| formula | symmetry | functional | result |
|---|---|---|---|
| rhombohedral NaInS$_{2}$ (sodium indium sulfide) | R$\bar{3}$m, no. 166 | r2SCAN+D4 | cell volume (hexagonal axes, 12 atoms) 248.6 Å³ |
| rhombohedral Mg$_{3}$Cu$_{3}$Ge (magnesium copper germanide) | R$\bar{3}$m, no. 166 | r²SCAN | cell volume (hexagonal axes, Z = 3) 345.2 Å³ |
| tetragonal BaTiO3 | P4mm | CHGNet 0.3.0+D3(BJ) (machine-learned potential) | volume of the conventional unit cell (Z = 1) 65.55 Å³ |
| tetragonal Mg-Au-Al compound Mg$_{4}$AuAl | I422, no. 97 | BLYP+SOC | cell volume V (Z = 2) 254.7 Å³ |
| monoclinic GeN$_{4}$Si$_{2}$ | P2$_{1}$/m, no. 11 | PET-OMat-S (machine-learned potential) | unit cell volume (Z = 2) 158.0 Å³ |
| monoclinic AgMgGaTe$_{3}$ (silver magnesium gallium telluride) | Cm, no. 8 | r²SCAN | volume of the conventional unit cell 381.4 Å³; number of atoms in the cell 12 |
| orthorhombic Pd-Ag-Au-Zn compound Pd$_{2}$AgAuZn | Cmcm, no. 63 | r2SCAN+SOC | cell volume (20 atoms) 308.7 Å³ |
| Ni3Ga2Sb2 | C2/m | PBE | volume of the unit cell (14 atoms) 241.9 Å³; volume per atom 17.28 Å³ |